Q: What does DFT (r2SCAN) give for ZrTi7N8 [Fm-3m]?
A: The vibrational entropy S_vib at T = 50 K is 5 J/(mol K), the vibrational entropy S_vib at T = 100 K is 42 J/(mol K), the vibrational entropy S_vib at T = 200 K is 152 J/(mol K), the vibrational entropy S_vib at T = 298 K is 258 J/(mol K), the vibrational entropy S_vib at T = 600 K is 494 J/(mol K) and the vibrational entropy S_vib at T = 1000 K is 688 J/(mol K).

Task: estimate the DFT (r2SCAN) result for MnC₄N₆ [P4₂/mnm].
Answer: vibrational entropy S_vib at T = 50 K 29 J/(mol K), vibrational entropy S_vib at T = 100 K 79 J/(mol K), vibrational entropy S_vib at T = 200 K 163 J/(mol K), vibrational entropy S_vib at T = 298 K 228 J/(mol K), vibrational entropy S_vib at T = 600 K 365 J/(mol K) and vibrational entropy S_vib at T = 1000 K 484 J/(mol K)

Q: What does r²SCAN+rVV10 give for Zn(NO₃)₂·2H₂O [P2₁/c]?
A: The vibrational entropy S_vib at T = 50 K is 20 J/(mol K), the vibrational entropy S_vib at T = 100 K is 69 J/(mol K), the vibrational entropy S_vib at T = 200 K is 162 J/(mol K), the vibrational entropy S_vib at T = 298 K is 237 J/(mol K), the vibrational entropy S_vib at T = 600 K is 408 J/(mol K) and the vibrational entropy S_vib at T = 1000 K is 561 J/(mol K).

Q: What does DFT (r2SCAN) give for A15 Nb3Pt [Pm-3n]?
A: The vibrational entropy S_vib at T = 50 K is 18.4 J/(mol K), the vibrational entropy S_vib at T = 100 K is 56.0 J/(mol K), the vibrational entropy S_vib at T = 200 K is 112.8 J/(mol K), the vibrational entropy S_vib at T = 298 K is 150.4 J/(mol K), the vibrational entropy S_vib at T = 600 K is 218.4 J/(mol K) and the vibrational entropy S_vib at T = 1000 K is 268.8 J/(mol K).

Task: estimate the DFT (r2SCAN) result for Mg₈Pt₄B [Fd3̄m].
Answer: vibrational entropy S_vib at T = 50 K 47 J/(mol K), vibrational entropy S_vib at T = 100 K 139 J/(mol K), vibrational entropy S_vib at T = 200 K 296 J/(mol K), vibrational entropy S_vib at T = 298 K 408 J/(mol K), vibrational entropy S_vib at T = 600 K 623 J/(mol K) and vibrational entropy S_vib at T = 1000 K 785 J/(mol K)

Q: What does DFT (r2SCAN) give for B-Ta₂O₅?
A: The vibrational entropy S_vib at T = 50 K is 9.1 J/(mol K), the vibrational entropy S_vib at T = 100 K is 32.2 J/(mol K), the vibrational entropy S_vib at T = 200 K is 85.4 J/(mol K), the vibrational entropy S_vib at T = 298 K is 131.6 J/(mol K), the vibrational entropy S_vib at T = 600 K is 234.5 J/(mol K) and the vibrational entropy S_vib at T = 1000 K is 318.5 J/(mol K).
Measurements on Ta2O5 (β) find a standard entropy of 143.1 J/(mol K) (298 K).

Task: estimate the DFT (r2SCAN) result for AgOF [P1̄].
Answer: vibrational entropy S_vib at T = 50 K 21.9 J/(mol K), vibrational entropy S_vib at T = 100 K 49.5 J/(mol K), vibrational entropy S_vib at T = 200 K 89.1 J/(mol K), vibrational entropy S_vib at T = 298 K 115.5 J/(mol K), vibrational entropy S_vib at T = 600 K 164.1 J/(mol K) and vibrational entropy S_vib at T = 1000 K 201.0 J/(mol K)

Task: estimate the DFT (r2SCAN) result for ZnScGaO₄ [R3m].
Answer: vibrational entropy S_vib at T = 50 K 6.3 J/(mol K), vibrational entropy S_vib at T = 100 K 27.3 J/(mol K), vibrational entropy S_vib at T = 200 K 80.5 J/(mol K), vibrational entropy S_vib at T = 298 K 128.1 J/(mol K), vibrational entropy S_vib at T = 600 K 233.1 J/(mol K) and vibrational entropy S_vib at T = 1000 K 318.5 J/(mol K)